Computed values

* NaTl2WF6 (C2/m): r²SCAN+U total magnetic moment per atom 0.30 μB per atom
* ε-iron monosilicide (P213, #198): r2SCAN total magnetic moment per atom 0.00 μB per atom; vs lab value: FeSi (phase not stated): saturation moment per atom = 0.1 μB (5 K, disordered alloy, per Fe atom, magnetisation measurements)
* RbCuTeS3 (Pbca): r²SCAN+rVV10 total magnetic moment per atom 0.00 μB per atom
* ZnIn2Te4 (I-4): PBEsol total magnetic moment per atom 0.00 μB per atom
* tetragonal Co2ZnAl3 (P4/mmm, #123): PBEsol total magnetic moment per atom 0.09 μB per atom
* trigonal CoPdNi2In (P3m1, #156): r2SCAN total magnetic moment per atom 0.59 μB per atom
* orthorhombic Ir2CoSi (Cmcm, #63): r2SCAN total magnetic moment per atom 0.58 μB per atom
* MgUCl6 (C2/m): r²SCAN+rVV10 total magnetic moment per atom 0.25 μB per atom
* monoclinic Fe(SeO4)F (C2/c, #15): r²SCAN+U total magnetic moment per atom 0.00 μB per atom
* orthorhombic WTi3O8 (Immm, #71), biaxially strained by +2.4% in the (001) plane: HSE06 total magnetic moment per atom 0.17 μB per atom
* Co2FeRuS5 (Pca21): r²SCAN+rVV10 total magnetic moment per atom 0.00 μB per atom
* Sr2Y2CP2 (P63/mmc): r2SCAN total magnetic moment per atom 0.00 μB per atom
* tetragonal MnFe2Al (P4/mmm, #123): HSE06 total magnetic moment per atom 2.39 μB per atom; vs lab value: MnFe2Al (L2_1, Fm-3m): saturation moment per atom = 0.395 μB
* monoclinic PaS3 (P21/m, #11): r²SCAN+rVV10 total magnetic moment per atom 0.00 μB per atom
* cubic Cu3TiSe4 (P-43m, #215): r2SCAN total magnetic moment per atom 0.00 μB per atom
* Fe6CoPd (R-3m): r2SCAN total magnetic moment per atom 2.38 μB per atom
* Ni5Pt (C2/m): r2SCAN total magnetic moment per atom 0.68 μB per atom
* tetragonal EuIr2Si2 (I4/mmm, #139): r2SCAN total magnetic moment per atom 0.00 μB per atom
* cubic YMnNi4 (F-43m, #216): r2SCAN total magnetic moment per atom 0.94 μB per atom
* hexagonal Fe6BSi2 (P-62m, #189): LDA total magnetic moment per atom 1.30 μB per atom
* triclinic Li2CuP4O12 (P-1, #2): r²SCAN+U total magnetic moment per atom 0.05 μB per atom
* Bi2Sn3Se6 (Cmcm): optB86b-vdW total magnetic moment per atom 0.00 μB per atom
* monoclinic Tl3Ce2SnS6 (C2/m, #12): r²SCAN+rVV10 total magnetic moment per atom 0.00 μB per atom
* orthorhombic Mg2CdTeSe2 (Imm2, #44): r²SCAN+rVV10 total magnetic moment per atom 0.00 μB per atom
* tetragonal Cr5B2As (I4/mcm, #140): r2SCAN total magnetic moment per atom 0.00 μB per atom
* rhombohedral PrAlH6(11-20) slab (R-3m, #166), thickness t = 6.3 Å: PBEsol total magnetic moment per atom 0.25 μB per atom
* AlB2-type vanadium diboride (P6/mmm, #191): rev-vdW-DF2 total magnetic moment per atom 0.00 μB per atom
* cubic Nb3Co3C (Fd-3m, #227): r2SCAN total magnetic moment per atom 0.63 μB per atom
* cubic Rb2MnI6 (Fm-3m, #225): mTASK total magnetic moment per atom 0.33 μB per atom
* tetragonal TiFeNi6 (P4/mmm, #123): r2SCAN total magnetic moment per atom 0.66 μB per atom
* ScAlO3 perovskite (Pnma): PBE0 total magnetic moment per atom 0.00 μB per atom
* cubic Na3Li3Sb2F12 (Ia-3d, #230): rev-vdW-DF2 total magnetic moment per atom 0.00 μB per atom